Compound; Symmetry; System; Functional; Remark; Energy of formation [eV/atom]
NaMgHSe; No. 166; -; r²SCAN; -; -0.93
LaCu2In2; C2/m; -; GGA-PBEsol; -; -0.32
In5As3Se3; Pmm2; -; r²SCAN+rVV10; -; -0.49
TiGeO4; No. 82; -; HSE; -; -2.48
MgAu2S2; No. 2; -; r²SCAN+rVV10; -; -0.67
Ba3SrFe2Se9; P3m1; -; HSE; "not the ground state; doubtful: it includes the strain energy of another functional's geometry"; -1.13
Sc2InGaO6; No. 146; R3 order with 33% unlike pairs; GGA-PBEsol; -; -2.63
Tl4HgU3O12; Im-3m; -; r²SCAN; -; -2.29
WMoSi4C6; No. 156; -; r²SCAN; -; 0.05
CsGa(SO4)2; No. 147; -; r²SCAN; -; -1.78
Ta2FeRuAs2; No. 6; -; r²SCAN; -; -0.43
Ga3AlAsSb3; Cm; -; PET-OMAD-S+D3(BJ) (machine-learned potential); -; -0.10
BaFe2Se3; Pnma; -; RPBE; -; -0.85
MoFeP; Pnma; -; r²SCAN; -; -0.46
Sr2ZrTiO6; C2/m; -; SevenNet-0 (machine-learned potential); -; -3.22
MgOs2O6; P321; -; HSE; -; -1.34
K2ReF8 (potassium octafluororhenate(VI)); No. 62; -; r²SCAN; -; -2.74
Sc3Ru2Ag; No. 123; -; r²SCAN; -; -0.56
Cu4AgAl3; No. 51; -; r²SCAN; -; -0.16
CuHg2AlSe4; I-42m; -; HSE; -; -0.55
Ta2NbB3O12; No. 141; -; r²SCAN; -; -2.89
Pa2H2Te3; Immm; -; r²SCAN; -; -0.85
chalcopyrite magnesium silicon arsenide; No. 122; -; r²SCAN+rVV10; -; -0.41
ZrRhBi; No. 216; -; MS0; -; -0.88
Zr2Ti2As4Te3Se; No. 5; -; N12; doubtful: it includes the strain energy of another functional's geometry; -0.84
Zr2CuZn16; No. 160; -; r²SCAN; -; -0.19
SrEr2Te4; No. 10; -; r²SCAN+rVV10; -; -1.74
Cu3Co3Te2O12; No. 148; -; r²SCAN+U; -; -1.14
TlCu3Co4O12; No. 204; -; r²SCAN+U; -; -0.88
BiAlF6; R-3; -; RPA@r²SCAN; -; -3.10
CuNbO4; No. 12; -; r²SCAN; -; -1.70
Cu3NbSe3Te; R3m; -; r²SCAN+SOC; doubtful: it includes the strain energy of another functional's geometry; -0.54